Computed values

formula & space group & experiment & theory & result \\
\hline
Fr$_2$KAm$_2$Si$_4$O$_{14}$ & Cmmm & - & r2SCAN meta-GGA & formation energy relative to the convex hull 0.0 meV atom⁻¹; DOS(E$_F$) 0.03 per eV per atom; unenhanced Sommerfeld coefficient γ 1.8 mJ/(mol K²); crystallographic density D$_x$ 5.83 g cm⁻³; formation energy with SOC -2.852 eV/atom \\
Pt5AuZn2 & Pbam & - & r2SCAN meta-GGA & formation energy relative to the convex hull 38 meV atom⁻¹; cohesive energy 4.66 eV/atom; DOS(E$_F$) 0.77 per eV per atom; unenhanced Sommerfeld coefficient γ 14.56 mJ/(mol K²); crystallographic density D$_x$ 17.96 g cm⁻³; formation energy with SOC -0.299 eV/atom \\
Y4GaAsSe2 & P2/m & - & r2SCAN meta-GGA & formation energy relative to the convex hull 33 meV atom⁻¹; cohesive energy 5.09 eV/atom; DOS(E$_F$) 0.20 per eV per atom; unenhanced Sommerfeld coefficient γ 3.84 mJ/(mol K²); crystallographic density D$_x$ 5.51 g cm⁻³ \\
Sc5NiPt4 & P4/mmm & - & r2SCAN meta-GGA & formation energy relative to the convex hull 18 meV atom⁻¹; cohesive energy 5.89 eV/atom; DOS(E$_F$) 0.57 per eV per atom; unenhanced Sommerfeld coefficient γ 13.3 mJ/(mol K²); crystallographic density D$_x$ 10.2 g cm⁻³; formation energy with SOC -1.117 eV/atom \\
MgNiGa$_6$ & R$\bar{3}$m & - & r2SCAN meta-GGA & formation energy relative to the convex hull 128 meV atom⁻¹; cohesive energy 3.00 eV/atom; DOS(E$_F$) 0.30 per eV per atom; unenhanced Sommerfeld coefficient γ 5.68 mJ/(mol K²); crystallographic density D$_x$ 5.87 g cm⁻³ \\
LaIrSb$_2$ & Cmmm & - & r2SCAN+rVV10 & formation energy relative to the convex hull 99 meV atom⁻¹; cohesive energy 5.20 eV/atom; DOS(E$_F$) 0.12 per eV per atom; unenhanced Sommerfeld coefficient γ 1.08 mJ/(mol K²); crystallographic density D$_x$ 9.46 g cm⁻³; formation energy with SOC -0.826 eV/atom \\
HfV2Ni4As4 & Pm & - & r2SCAN meta-GGA & formation energy relative to the convex hull 0.0 meV atom⁻¹; cohesive energy 4.75 eV/atom; DOS(E$_F$) 0.34 per eV per atom; unenhanced Sommerfeld coefficient γ 8.9 mJ/(mol K²); crystallographic density D$_x$ 8.43 g cm⁻³; formation energy with SOC -0.585 eV/atom \\
La$_3$Ga$_4$Ge$_2$ & C2/m & - & r2SCAN meta-GGA & formation energy relative to the convex hull 0.0 meV atom⁻¹; cohesive energy 4.29 eV/atom; DOS(E$_F$) 0.32 per eV per atom; unenhanced Sommerfeld coefficient γ 6.93 mJ/(mol K²); crystallographic density D$_x$ 6.59 g cm⁻³ \\
La6Co13Sn & I4/mcm & - & r2SCAN meta-GGA & formation energy relative to the convex hull 11 meV atom⁻¹; cohesive energy 4.55 eV/atom; DOS(E$_F$) 0.62 per eV per atom; unenhanced Sommerfeld coefficient γ 29.2 mJ/(mol K²); crystallographic density D$_x$ 7.49 g cm⁻³; formation energy with SOC -0.135 eV/atom \\
Zr$_2$Ti$_2$In & I4/mmm & - & r2SCAN meta-GGA & formation energy relative to the convex hull 87 meV atom⁻¹; cohesive energy 4.75 eV/atom; DOS(E$_F$) 1.06 per eV per atom; unenhanced Sommerfeld coefficient γ 12.55 mJ/(mol K²); crystallographic density D$_x$ 6.37 g cm⁻³ \\
VPt$_6$Zn & P4/mmm & - & r2SCAN meta-GGA & formation energy relative to the convex hull 0.0 meV atom⁻¹; cohesive energy 5.52 eV/atom; DOS(E$_F$) 0.79 per eV per atom; unenhanced Sommerfeld coefficient γ 14.88 mJ/(mol K²); crystallographic density D$_x$ 18.14 g cm⁻³; formation energy with SOC -0.475 eV/atom \\
La$_2$Ru$_{12}$As$_7$ & P$\bar{6}$ & - & r2SCAN meta-GGA & formation energy relative to the convex hull 47 meV atom⁻¹; cohesive energy 5.39 eV/atom; DOS(E$_F$) 0.45 per eV per atom; unenhanced Sommerfeld coefficient γ 22.3 mJ/(mol K²); crystallographic density D$_x$ 10.03 g cm⁻³ \\
Rb$_3$CaCe$_3$Se$_8$ & R$\bar{3}$m & - & r2SCAN+rVV10 & formation energy relative to the convex hull 55 meV atom⁻¹; cohesive energy 4.51 eV/atom; DOS(E$_F$) 0.98 per eV per atom; unenhanced Sommerfeld coefficient γ 34.6 mJ/(mol K²); crystallographic density D$_x$ 4.49 g cm⁻³ \\
Sc$_3$S$_4$ & C2/m & - & r2SCAN meta-GGA & formation energy relative to the convex hull 0.0 meV atom⁻¹; cohesive energy 5.63 eV/atom; DOS(E$_F$) 0.30 per eV per atom; unenhanced Sommerfeld coefficient γ 5.04 mJ/(mol K²); crystallographic density D$_x$ 3.10 g cm⁻³ \\
RhAuAl$_2$ & Cm & - & r2SCAN meta-GGA & formation energy relative to the convex hull 91 meV atom⁻¹; cohesive energy 4.71 eV/atom; DOS(E$_F$) 0.30 per eV per atom; unenhanced Sommerfeld coefficient γ 2.84 mJ/(mol K²); crystallographic density D$_x$ 9.95 g cm⁻³; formation energy with SOC -0.713 eV/atom \\
BaTaS$_3$ & Pm$\bar{3}$m & BaTaS3 (hexagonal, BaVS3 type, P63/mmc): density = 5.8 g/cm³ & r2SCAN meta-GGA & formation energy relative to the convex hull 77 meV atom⁻¹; cohesive energy 5.46 eV/atom; DOS(E$_F$) 0.25 per eV per atom; unenhanced Sommerfeld coefficient γ 2.95 mJ/(mol K²); crystallographic density D$_x$ 6.00 g cm⁻³; formation energy with SOC -1.691 eV/atom \\
YCo$_2$RhB$_2$ & Cmmm & - & r2SCAN meta-GGA & formation energy relative to the convex hull 31 meV atom⁻¹; cohesive energy 5.76 eV/atom; DOS(E$_F$) 0.26 per eV per atom; unenhanced Sommerfeld coefficient γ 3.66 mJ/(mol K²); crystallographic density D$_x$ 7.95 g cm⁻³ \\
NbRhP & Pnma & - & r2SCAN meta-GGA & formation energy relative to the convex hull 0.0 meV atom⁻¹; cohesive energy 6.06 eV/atom; DOS(E$_F$) 0.59 per eV per atom; unenhanced Sommerfeld coefficient γ 4.17 mJ/(mol K²); crystallographic density D$_x$ 8.85 g cm⁻³ \\
Ba$_2$Sn$_2$S$_5$ & C2/m & - & r2SCAN+rVV10 & formation energy relative to the convex hull 115 meV atom⁻¹; cohesive energy 4.31 eV/atom; DOS(E$_F$) 0.05 per eV per atom; unenhanced Sommerfeld coefficient γ 0.99 mJ/(mol K²); crystallographic density D$_x$ 4.40 g cm⁻³; formation energy with SOC -1.328 eV/atom \\
Ho$_2$Ni$_2$In & Cmmm & - & r2SCAN meta-GGA & formation energy relative to the convex hull 0.0 meV atom⁻¹; DOS(E$_F$) 0.50 per eV per atom; unenhanced Sommerfeld coefficient γ 5.90 mJ/(mol K²); crystallographic density D$_x$ 9.43 g cm⁻³ \\
Hf$_3$SbS$_8$ & R$\bar{3}$m & - & r2SCAN+rVV10 & formation energy relative to the convex hull 49 meV atom⁻¹; cohesive energy 5.33 eV/atom; DOS(E$_F$) 0.14 per eV per atom; unenhanced Sommerfeld coefficient γ 4.1 mJ/(mol K²); crystallographic density D$_x$ 5.44 g cm⁻³; formation energy with SOC -1.374 eV/atom \\
SrCu$_2$GaSi & Imm2 & - & r2SCAN meta-GGA & formation energy relative to the convex hull 82 meV atom⁻¹; cohesive energy 3.72 eV/atom; DOS(E$_F$) 0.36 per eV per atom; unenhanced Sommerfeld coefficient γ 4.25 mJ/(mol K²); crystallographic density D$_x$ 5.74 g cm⁻³ \\
TaPtGa & P6$_3$/mmc & - & r2SCAN meta-GGA & formation energy relative to the convex hull 131 meV atom⁻¹; cohesive energy 6.05 eV/atom; DOS(E$_F$) 0.62 per eV per atom; unenhanced Sommerfeld coefficient γ 4.35 mJ/(mol K²); crystallographic density D$_x$ 15.69 g cm⁻³; formation energy with SOC -0.554 eV/atom \\
MgMn$_5$S$_8$ & I$\bar{4}$m2 & - & r2SCAN meta-GGA & formation energy relative to the convex hull 48 meV atom⁻¹; cohesive energy 3.97 eV/atom; DOS(E$_F$) 0.31 per eV per atom; unenhanced Sommerfeld coefficient γ 10.4 mJ/(mol K²); crystallographic density D$_x$ 3.46 g cm⁻³ \\
BaLaPt$_2$Zn$_2$ & P$\bar{3}$m1 & - & r2SCAN meta-GGA & formation energy relative to the convex hull 2 meV atom⁻¹; cohesive energy 4.23 eV/atom; DOS(E$_F$) 0.72 per eV per atom; unenhanced Sommerfeld coefficient γ 10.14 mJ/(mol K²); crystallographic density D$_x$ 9.07 g cm⁻³; formation energy with SOC -0.828 eV/atom \\
BiZrO$_4$ & Cmmm & - & r2SCAN meta-GGA & formation energy relative to the convex hull 118 meV atom⁻¹; cohesive energy 5.53 eV/atom; DOS(E$_F$) 0.24 per eV per atom; unenhanced Sommerfeld coefficient γ 3.36 mJ/(mol K²); crystallographic density D$_x$ 7.16 g cm⁻³; formation energy with SOC -2.218 eV/atom \\
ZrIr$_2$Pt & P4/mmm & - & r2SCAN meta-GGA & formation energy relative to the convex hull 9 meV atom⁻¹; cohesive energy 7.30 eV/atom; DOS(E$_F$) 0.42 per eV per atom; unenhanced Sommerfeld coefficient γ 3.96 mJ/(mol K²); crystallographic density D$_x$ 17.78 g cm⁻³; formation energy with SOC -0.884 eV/atom \\
YPtGa2 & Cmcm & - & r2SCAN meta-GGA & formation energy relative to the convex hull 0.0 meV atom⁻¹; cohesive energy 4.89 eV/atom; DOS(E$_F$) 0.35 per eV per atom; unenhanced Sommerfeld coefficient γ 3.28 mJ/(mol K²); crystallographic density D$_x$ 9.60 g cm⁻³; formation energy with SOC -1.008 eV/atom \\
VNi$_5$Ga$_4$ & P4/mmm & - & r2SCAN meta-GGA & formation energy relative to the convex hull 53 meV atom⁻¹; cohesive energy 4.25 eV/atom; DOS(E$_F$) 0.51 per eV per atom; unenhanced Sommerfeld coefficient γ 12.1 mJ/(mol K²); crystallographic density D$_x$ 8.65 g cm⁻³ \\
Ti$_2$WPt & P4/mmm & - & r2SCAN meta-GGA & formation energy relative to the convex hull 39 meV atom⁻¹; cohesive energy 6.33 eV/atom; DOS(E$_F$) 0.65 per eV per atom; unenhanced Sommerfeld coefficient γ 6.12 mJ/(mol K²); crystallographic density D$_x$ 12.58 g cm⁻³; formation energy with SOC -0.559 eV/atom \\
Y$_3$Pd$_2$Ga$_4$ & C2/m & - & r2SCAN meta-GGA & formation energy relative to the convex hull 1 meV atom⁻¹; cohesive energy 4.43 eV/atom; DOS(E$_F$) 0.28 per eV per atom; unenhanced Sommerfeld coefficient γ 6.03 mJ/(mol K²); crystallographic density D$_x$ 6.98 g cm⁻³ \\
Sc4InAlN2 & P-6m2 & - & r2SCAN meta-GGA & formation energy relative to the convex hull 100 meV atom⁻¹; cohesive energy 5.24 eV/atom; DOS(E$_F$) 0.52 per eV per atom; unenhanced Sommerfeld coefficient γ 9.76 mJ/(mol K²); crystallographic density D$_x$ 4.36 g cm⁻³ \\